Simulation summary

Ba₂ZnTaO₆ [Fm3̄m, No. 225] / r²SCAN / reflectance at 450 nm: 8 % / reflectance at 550 nm: 4 % / reflectance at 633 nm: 1 % / reflectance at 650 nm: 2 %
BaRhPdSn2 [P4/nmm] / r²SCAN / superconducting critical temperature Tc at μ* = 0.10: 0.16 K / superconducting critical temperature Tc at μ* = 0.16: 0.00 K
CoBTe₃ [P3̄m1, No. 164] / r2SCAN+rVV10 / V/N: 22.2 Å^3/atom
Ba₂GaGeP [P2₁/m, No. 11] / r2SCAN+rVV10 shifted to the HSE06 gap / long-wavelength index of refraction: 3.85 / high-frequency dielectric constant: 14.8 / index of refraction n for 589 nm light: 3.12 / zero-frequency electronic birefringence Δn(0): 1.302 / 589 nm birefringence: 0.676 / photon energy at which the direct absorption coefficient reaches 1 μm⁻¹: 0.76 eV